First-principles data

Au2RuO6 (C2/m) | r2SCAN | density 6.02 g/cm³ | energy above competing phases 90 meV/atom | cohesive energy 3.75 eV/atom | states at Fermi level 0.24 per eV per atom
copper cobalt titanium sulfide Cu2CoTiS4 (I-42m) | r2SCAN | density 4.07 g/cm³ | energy above competing phases 49 meV/atom | cohesive energy 4.40 eV/atom
Mg11SnAs8 (P-3m1) | r2SCAN+rVV10 | density 3.78 g/cm³ | energy above competing phases 48 meV/atom | cohesive energy 3.07 eV/atom
neodymium zinc silicide Nd2ZnSi3 (P6/mmm) | r2SCAN | density 5.90 g/cm³ | energy above competing phases 18 meV/atom | states at Fermi level 0.24 per eV per atom
octafluoronaphthalene (C10F8) | r2SCAN+D3(BJ) | density 2.090 g/cm³ | mean distance to the nearest neighbour 1.339 Å | lattice constant a 8.957 Å | lattice constant b 6.120 Å | lattice constant c 8.724 Å | β of the conventional cell 115.3 °
Ba3Pd6Tl5 intermetallic (Immm) | r2SCAN | density 9.92 g/cm³ | energy above competing phases 6 meV/atom | cohesive energy 3.44 eV/atom | states at Fermi level 0.49 per eV per atom
HfTiSe3 (P-31m) | r2SCAN+rVV10 | density 7.05 g/cm³ | energy above competing phases 22 meV/atom | cohesive energy 5.37 eV/atom | states at Fermi level 0.40 per eV per atom
magnesium gallium telluride Mg2Ga2Te5 (P-3m1) | r2SCAN+rVV10 | density 5.14 g/cm³ | energy above competing phases 26 meV/atom | cohesive energy 3.12 eV/atom
Fe3Pt8 (C2/m) | r2SCAN | density 17.81 g/cm³ | mean distance to the nearest neighbour 2.700 Å | lattice constant a 8.734 Å | lattice constant b 3.835 Å | lattice constant c 10.01 Å | β of the conventional cell 105.9 °
Hf10Si6C (P-31m) | r2SCAN | density 11.15 g/cm³ | mean distance to the nearest neighbour 2.564 Å | lattice constant a 7.833 Å | lattice constant c 5.511 Å | mean distance from the Hf site to its first shell of neighbours 2.692 Å
Ba(BF4)F (Pmn21) | r2SCAN | density 4.25 g/cm³ | energy above competing phases -5 meV/atom | cohesive energy 5.42 eV/atom
K4Fe12O19(OH)2 (C2/m) | r2SCAN+U | density 3.96 g/cm³ | energy above competing phases 42 meV/atom